Calculated properties

Ag<sub>12</sub>In<sub>3</sub>Sn intermetallic in P4/mmm, 119Sn Mössbauer spectrum / r2SCAN / Sn Mössbauer isomer shift with respect to CaSnO<sub>3</sub> or SnO<sub>2</sub> 2.11 mm/s / tin quadrupole splitting Δ -0.10 mm/s
In<sub>9</sub>Ga<sub>2</sub>Sn intermetallic in P4/mmm, 119Sn Mössbauer spectrum / r2SCAN / Sn Mössbauer isomer shift with respect to CaSnO<sub>3</sub> or SnO<sub>2</sub> 2.83 mm/s / tin quadrupole splitting Δ -0.48 mm/s / Sn-site V<sub>zz</sub> 5.82 ×10²¹ V/m² / EFG asymmetry parameter η at the Sn site 0.02
PdSnS4 in P2/m, 119Sn Mössbauer spectrum / r2SCAN+rVV10 / Sn Mössbauer isomer shift with respect to CaSnO<sub>3</sub> or SnO<sub>2</sub> 1.23 mm/s / tin quadrupole splitting Δ 0.39 mm/s / Sn-site V<sub>zz</sub> -4.35 ×10²¹ V/m² / EFG asymmetry parameter η at the Sn site 0.70
Sr<sub>2</sub>Pd<sub>3</sub>Sn intermetallic in R-3m, 119Sn Mössbauer spectrum / r2SCAN / Sn Mössbauer isomer shift with respect to CaSnO<sub>3</sub> or SnO<sub>2</sub> 1.57 mm/s / tin quadrupole splitting Δ -0.30 mm/s / Sn-site V<sub>zz</sub> 3.64 ×10²¹ V/m² / EFG asymmetry parameter η at the Sn site 0.00
BaAu<sub>6</sub>Sn<sub>2</sub> intermetallic in P4/mmm, 119Sn Mössbauer spectrum / r2SCAN / Sn Mössbauer isomer shift with respect to CaSnO<sub>3</sub> or SnO<sub>2</sub> 1.85 mm/s / tin quadrupole splitting Δ -0.64 mm/s / Sn-site V<sub>zz</sub> 7.70 ×10²¹ V/m² / EFG asymmetry parameter η at the Sn site 0.00
Sc<sub>5</sub>SnSe<sub>4</sub> (scandium tin selenide) in I4/m, 119Sn Mössbauer spectrum / r2SCAN / Sn Mössbauer isomer shift with respect to CaSnO<sub>3</sub> or SnO<sub>2</sub> 1.90 mm/s / tin quadrupole splitting Δ -0.06 mm/s / Sn-site V<sub>zz</sub> 0.72 ×10²¹ V/m² / EFG asymmetry parameter η at the Sn site 0.00
LiRuSn<sub>4</sub> intermetallic in I4/mcm, 119Sn Mössbauer spectrum / r2SCAN / Sn Mössbauer isomer shift with respect to CaSnO<sub>3</sub> or SnO<sub>2</sub> 2.11 mm/s / tin quadrupole splitting Δ 1.15 mm/s / Sn-site V<sub>zz</sub> -12.9 ×10²¹ V/m² / EFG asymmetry parameter η at the Sn site 0.71
CaSnSb (calcium tin antimonide) in P4/nmm, 119Sn Mössbauer spectrum / r2SCAN+rVV10 / Sn Mössbauer isomer shift with respect to CaSnO<sub>3</sub> or SnO<sub>2</sub> 2.43 mm/s / tin quadrupole splitting Δ 1.13 mm/s / Sn-site V<sub>zz</sub> -13.6 ×10²¹ V/m² / EFG asymmetry parameter η at the Sn site 0.00
Rh<sub>2</sub>SnSb (rhodium tin antimonide) in P2<sub>1</sub>/m, 119Sn Mössbauer spectrum / r2SCAN / Sn Mössbauer isomer shift with respect to CaSnO<sub>3</sub> or SnO<sub>2</sub> 1.72 mm/s / tin quadrupole splitting Δ -0.71 mm/s / Sn-site V<sub>zz</sub> 7.55 ×10²¹ V/m² / EFG asymmetry parameter η at the Sn site 0.92
RbSn intermetallic in I4<sub>1</sub>/acd, 119Sn Mössbauer spectrum / r2SCAN / Sn Mössbauer isomer shift with respect to CaSnO<sub>3</sub> or SnO<sub>2</sub> 2.29 mm/s / tin quadrupole splitting Δ 0.43 mm/s / Sn-site V<sub>zz</sub> -4.77 ×10²¹ V/m² / EFG asymmetry parameter η at the Sn site 0.73
SnK2RbSb3 in Cm, 119Sn Mössbauer parameters / r2SCAN+rVV10 / Sn Mössbauer isomer shift with respect to CaSnO<sub>3</sub> or SnO<sub>2</sub> 2.38 mm/s / tin quadrupole splitting Δ 1.35 mm/s / Sn-site V<sub>zz</sub> -15.9 ×10²¹ V/m² / EFG asymmetry parameter η at the Sn site 0.40
FeSnF<sub>4</sub> (iron tin fluoride) in P2<sub>1</sub>/c, 119Sn Mössbauer spectrum / r2SCAN / Sn Mössbauer isomer shift with respect to CaSnO<sub>3</sub> or SnO<sub>2</sub> 4.63 mm/s / tin quadrupole splitting Δ -0.47 mm/s / Sn-site V<sub>zz</sub> 5.24 ×10²¹ V/m² / EFG asymmetry parameter η at the Sn site 0.74
La<sub>2</sub>Zn<sub>3</sub>Ga<sub>4</sub>Sn intermetallic in P-4m2, 119Sn Mössbauer spectrum / r2SCAN / Sn Mössbauer isomer shift with respect to CaSnO<sub>3</sub> or SnO<sub>2</sub> 1.91 mm/s / tin quadrupole splitting Δ 0.88 mm/s / Sn-site V<sub>zz</sub> -10.6 ×10²¹ V/m² / EFG asymmetry parameter η at the Sn site 0.00
Sr3AuSn3Bi2 in P-62m, 119Sn Mössbauer spectrum / r2SCAN+rVV10 / Sn Mössbauer isomer shift with respect to CaSnO<sub>3</sub> or SnO<sub>2</sub> 2.51 mm/s / tin quadrupole splitting Δ -0.83 mm/s / Sn-site V<sub>zz</sub> 9.55 ×10²¹ V/m² / EFG asymmetry parameter η at the Sn site 0.58
ZrNi<sub>9</sub>Sn<sub>2</sub> intermetallic in P4/mmm, 119Sn Mössbauer spectrum / r2SCAN / Sn Mössbauer isomer shift with respect to CaSnO<sub>3</sub> or SnO<sub>2</sub> 1.39 mm/s / tin quadrupole splitting Δ -0.04 mm/s / Sn-site V<sub>zz</sub> 0.44 ×10²¹ V/m² / EFG asymmetry parameter η at the Sn site 0.00
SnBr<sub>2</sub> (tin bromide) in Pnma, 119Sn Mössbauer spectrum / r2SCAN+rVV10 / Sn Mössbauer isomer shift with respect to CaSnO<sub>3</sub> or SnO<sub>2</sub> 3.96 mm/s / tin quadrupole splitting Δ 0.57 mm/s / Sn-site V<sub>zz</sub> -6.71 ×10²¹ V/m² / EFG asymmetry parameter η at the Sn site 0.34
NbO<sub>8</sub>P<sub>2</sub>Sn in C2/m, 119Sn Mössbauer spectrum / r2SCAN / Sn Mössbauer isomer shift with respect to CaSnO<sub>3</sub> or SnO<sub>2</sub> 4.61 mm/s / tin quadrupole splitting Δ 0.70 mm/s / Sn-site V<sub>zz</sub> 7.39 ×10²¹ V/m² / EFG asymmetry parameter η at the Sn site 0.97
Y<sub>3</sub>NiIn<sub>3</sub>Sn<sub>2</sub> intermetallic in P-62m, 119Sn Mössbauer spectrum / r2SCAN / Sn Mössbauer isomer shift with respect to CaSnO<sub>3</sub> or SnO<sub>2</sub> 1.84 mm/s / tin quadrupole splitting Δ 1.30 mm/s / Sn-site V<sub>zz</sub> -15.7 ×10²¹ V/m² / EFG asymmetry parameter η at the Sn site 0.01
MgCoSn intermetallic in P4/nmm, 119Sn Mössbauer spectrum / r2SCAN / Sn Mössbauer isomer shift with respect to CaSnO<sub>3</sub> or SnO<sub>2</sub> 1.76 mm/s / tin quadrupole splitting Δ -0.07 mm/s / Sn-site V<sub>zz</sub> 0.83 ×10²¹ V/m² / EFG asymmetry parameter η at the Sn site 0.18
Ga<sub>3</sub>Sn intermetallic in Cmcm, 119Sn Mössbauer spectrum / r2SCAN / Sn Mössbauer isomer shift with respect to CaSnO<sub>3</sub> or SnO<sub>2</sub> 2.71 mm/s / tin quadrupole splitting Δ -0.16 mm/s / Sn-site V<sub>zz</sub> 1.87 ×10²¹ V/m² / EFG asymmetry parameter η at the Sn site 0.39
AgGaSn intermetallic in P4/nmm, 119Sn Mössbauer spectrum / r2SCAN / Sn Mössbauer isomer shift with respect to CaSnO<sub>3</sub> or SnO<sub>2</sub> 2.71 mm/s / tin quadrupole splitting Δ 0.44 mm/s / Sn-site V<sub>zz</sub> -5.27 ×10²¹ V/m² / EFG asymmetry parameter η at the Sn site 0.00
BaAg2SnTe4 in I222, 119Sn Mössbauer spectrum / r2SCAN+rVV10 / Sn Mössbauer isomer shift with respect to CaSnO<sub>3</sub> or SnO<sub>2</sub> 1.88 mm/s / tin quadrupole splitting Δ -0.12 mm/s / Sn-site V<sub>zz</sub> 1.35 ×10²¹ V/m²
Pd5AlSn in P4/mmm, 119Sn Mössbauer spectrum / r2SCAN / Sn Mössbauer isomer shift with respect to CaSnO<sub>3</sub> or SnO<sub>2</sub> 1.59 mm/s / tin quadrupole splitting Δ 0.25 mm/s / Sn-site V<sub>zz</sub> -3.07 ×10²¹ V/m² / EFG asymmetry parameter η at the Sn site 0.00
HfZrSnC (hafnium zirconium tin carbide) in P-3m1, 119Sn Mössbauer spectrum / r2SCAN / Sn Mössbauer isomer shift with respect to CaSnO<sub>3</sub> or SnO<sub>2</sub> 2.04 mm/s / tin quadrupole splitting Δ 2.47 mm/s / Sn-site V<sub>zz</sub> -29.8 ×10²¹ V/m² / EFG asymmetry parameter η at the Sn site 0.00
Ba<sub>2</sub>Cu<sub>2</sub>Sn intermetallic in C2/c, 119Sn Mössbauer spectrum / r2SCAN / Sn Mössbauer isomer shift with respect to CaSnO<sub>3</sub> or SnO<sub>2</sub> 1.84 mm/s / tin quadrupole splitting Δ -0.68 mm/s / Sn-site V<sub>zz</sub> 8.03 ×10²¹ V/m² / EFG asymmetry parameter η at the Sn site 0.31
Ag2GaSnS4 in I-4, 119Sn Mössbauer spectrum / r2SCAN / Sn Mössbauer isomer shift with respect to CaSnO<sub>3</sub> or SnO<sub>2</sub> 2.92 mm/s / tin quadrupole splitting Δ 0.20 mm/s / Sn-site V<sub>zz</sub> -2.36 ×10²¹ V/m² / EFG asymmetry parameter η at the Sn site 0.00
FePtSnO<sub>6</sub> (iron platinum tin oxide) in P4<sub>2</sub>nm, 119Sn Mössbauer spectrum / r2SCAN / Sn Mössbauer isomer shift with respect to CaSnO<sub>3</sub> or SnO<sub>2</sub> 0.23 mm/s / tin quadrupole splitting Δ -0.62 mm/s / Sn-site V<sub>zz</sub> 7.54 ×10²¹ V/m² / EFG asymmetry parameter η at the Sn site 0.04